When Ag1 F6 Ni1 Zn1 [C2/c, no. 15] is calculated with r2SCAN+U, the effective mass of electrons is 2.60 m0.